Computed values

compound & case & functional & remark & vertical level position in the gap measured from E_V, charge change +1 to +2 [eV] & +1 → +2 charge transition level below the conduction band bottom, atoms fixed in the relaxed structure of charge state +1 [eV] \\
\hline
amorphous Al2O3 & Se on O's site, mean over sites & hybrid DFT (HSE06) & this method missed its lab check; a learned potential made the glass; often inside a band & -0.39 & 5.85 \\